Computed values

Within r²SCAN, TaCuAl in Amm2 is found to have a bulk modulus of 184 GPa.
MgY$_4$Zn$_2$Al in R$\bar{3}$m was studied in GGA-PBEsol, where its bulk modulus equals 59 GPa.
HfNbCS in P$\bar{6}$m2 was studied in r²SCAN, where its bulk modulus equals 194 GPa.
Within r2SCAN+rVV10, PtSeS in F$\bar{4}$3m is found to have a bulk modulus of 57 GPa.
Within r²SCAN, monoclinic Cu₂HgSnTe₃Se in Cm, #8 is found to have a bulk modulus of 51 GPa.
Within r²SCAN, Pd$_3$Pt$_3$In$_2$ in Pmmm is found to have a bulk modulus of 188 GPa.
NaTcO(AsO$_4$) in Pna2$_1$ was studied in r²SCAN, where its bulk modulus equals 62 GPa.
Within r2SCAN+rVV10, Y$_6$IrSb$_2$ in P$\bar{6}$2m is found to have a bulk modulus of 72 GPa.
Within r2SCAN+U, PbNi$_{37}$O$_{38}$ in R$\bar{3}$ is found to have a bulk modulus of 205 GPa.
ScRh$_3$B$_4$ in P6$_3$/m was studied in r²SCAN, where its bulk modulus equals 240 GPa.
Within r²SCAN, Nb$_3$V$_8$Au in P3m1 is found to have a bulk modulus of 178 GPa.
Within r²SCAN, Co$_2$Al in Pnma is found to have a bulk modulus of 154 GPa.
Within r²SCAN, Ti$_5$Si$_2$As in I4/mcm is found to have a bulk modulus of 147 GPa.
Sc$_4$Li$_3$Zn in P4/mmm was studied in MACE-MPA-0 (machine-learned potential), where its bulk modulus equals 39 GPa.
Y$_8$Sc$_{23}$TcO$_{48}$ in P2 was studied in r²SCAN, where its bulk modulus equals 176 GPa.
Within r²SCAN, Pd$_2$AsTe$_3$ in P$\bar{3}$m1 is found to have a bulk modulus of 50 GPa.
Within GGA-PBEsol, Cs2BaZn2Se3S in Cm is found to have a bulk modulus of 18 GPa.
Within r²SCAN, CaMgAu in Pnma is found to have a bulk modulus of 54 GPa.
Within r²SCAN, Ca3HfSi2O9 in P21/c is found to have a bulk modulus of 115 GPa.
Within r2SCAN+rVV10, C$_{26}$H$_{30}$Cu$_2$N$_4$O$_{10}$ in P$\bar{1}$ is found to have a bulk modulus of 19 GPa.
Within r²SCAN, Ti$_5$C$_4$O in R$\bar{3}$m is found to have a bulk modulus of 248 GPa.
Within r2SCAN+rVV10, CrSbTe$_4$ in C2/m is found to have a bulk modulus of 40 GPa.
Al$_6$CuNi$_5$ in Immm was studied in SevenNet-0 (machine-learned potential), where its bulk modulus equals 123 GPa.
Within r²SCAN, ZrPd$_2$Al$_3$ in P6/mmm is found to have a bulk modulus of 146 GPa.
Co$_2$PtMn in Pmmm was studied in GGA-PBEsol (remark: not the ground state), where its bulk modulus equals 199 GPa.
Within GGA-PBEsol, Sc$_2$Rh$_4$ZnGe in R$\bar{3}$m is found to have a bulk modulus of 184 GPa.
TiTa$_4$Nb$_4$ in I4/mmm was studied in r²SCAN, where its bulk modulus equals 176 GPa.
stumpflite (PtSb) was studied in r²SCAN, where its bulk modulus equals 137 GPa.
W$_3$Pt$_{11}$ in Amm2 was studied in r²SCAN, where its bulk modulus equals 299 GPa.
Mn2PtCu in I-4m2 was studied in r²SCAN, where its bulk modulus equals 145 GPa.
Within r²SCAN, Zn$_2$Sn$_2$As$_3$N in C2 is found to have a bulk modulus of 75 GPa.
MnV2O4 in Fd-3m was studied in r2SCAN+U, where its bulk modulus equals 175 GPa.